First-principles data

Q: What does DFT (r2SCAN) give for YHfTaB6 (P6mm)?
A: The unit-cell volume (9 atoms) is 91.80 Å³.